| compound | symmetry | system | method | result |
|---|---|---|---|---|
| BaPt(PO$_4$)$_2$ | C2/m, no. 12 | - | HSE06 hybrid DFT | computed direct band gap 3.73 eV; computed band gap with SOC 3.53 eV; computed E$_g$^dir (with SOC) 3.75 eV |
| RhPt$_2$Bi$_4$ | C2/m, no. 12 | neutral rhodium antisite on the bismuth site ($\mathrm{Rh_{Bi}}$) (5-fold site), 28-atom cell, from the pure elements | r2SCAN meta-GGA | defect formation energy 2.2 eV |
| SrSb2O6 | P63/mcm | at 300 K | r2SCAN meta-GGA | cutoff frequency for 50% of the phonon heat transport in 100 nm grains 88 1/cm; cutoff frequency for 90% of the phonon heat transport in 100 nm grains 298 1/cm |
| rhombohedral BFO | - | neutral missing iron atom ($\mathrm{V_{Fe}}$), Fe-rich | r2SCAN+U | defect formation energy 6.4 eV |
| MgMn$_2$(PO$_4$)$_2$ | P$\bar{1}$, no. 2 | - | r2SCAN+U | shear elastic modulus 38 GPa; Young's modulus (Y) 100 GPa |
| HfGe$_4$ | Pmma, no. 51 | no spin | r2SCAN+rVV10 | enthalpy of formation -0.2 eV/atom |
| MgHgO2 | R-3m | holes | HSE06 with spin–orbit coupling | thermopower at 600 K for a doping level of 1e+18 cm⁻³ 762 uV/K; thermopower at 600 K for a doping level of 1e+19 cm⁻³ 564 uV/K; thermopower at 600 K for a doping level of 1e+20 cm⁻³ 369 uV/K; thermopower at 600 K for a doping level of 1e+21 cm⁻³ 193 uV/K |
| Ca$_2$CuO$_2$I | R$\bar{3}$m, no. 166 | - | r2SCAN meta-GGA | E$_g$ (r2SCAN, no SOC) 2.87 eV |